Ba₆PdPtIn (P312); r²SCAN; daylight through a 10 nm film 56 %; width of hyperbolic range 0.00 eV; mean interband ε2 from 800 to 2500 nm 25
Sc₂MgAl (Fm3̄m); r²SCAN; daylight through a 10 nm film 23 %; mean interband ε2 from 800 to 2500 nm 28
Hf₃TiN₄ (Pm3̄m); r²SCAN; daylight through a 10 nm film 63 %; mean interband ε2 from 800 to 2500 nm 12
SrCa₂ (I4/mmm); r²SCAN; daylight through a 10 nm film 66 %; width of hyperbolic range 0.00 eV; mean interband ε2 from 800 to 2500 nm 19
Sn₅BiSb₄ (I4/mmm); r2SCAN+rVV10; daylight through a 10 nm film 14 %; width of hyperbolic range 0.00 eV; mean interband ε2 from 800 to 2500 nm 53
Ca₈MgAu₂ (C2/m); r²SCAN; daylight through a 10 nm film 52 %; width of hyperbolic range 0.00 eV; mean interband ε2 from 800 to 2500 nm 38
Hf₄NbN₅ (I4/m); r²SCAN; daylight through a 10 nm film 35 %; width of hyperbolic range 0.00 eV; mean interband ε2 from 800 to 2500 nm 41
Ca₃Ag₂ (Immm); r²SCAN; daylight through a 10 nm film 53 %; width of hyperbolic range 0.00 eV; mean interband ε2 from 800 to 2500 nm 25
K₃Tl₂O₄ (C2/c); r²SCAN; daylight through a 10 nm film 90 %; width of hyperbolic range 0.67 eV; mean interband ε2 from 800 to 2500 nm 0.37
YZr2N3 (I4/mmm); r²SCAN; daylight through a 10 nm film 83 %; width of hyperbolic range 0.00 eV; mean interband ε2 from 800 to 2500 nm 12